First-principles data

Q: What does DFT-r2SCAN give for BiGaO3(10-14) [R3c]?
A: The surface energy is 0.99 J/m².

Task: estimate the DFT-r2SCAN result for Ti4CuAlN2 [P-6m2].
Answer: states at the Fermi level 0.53 per eV per atom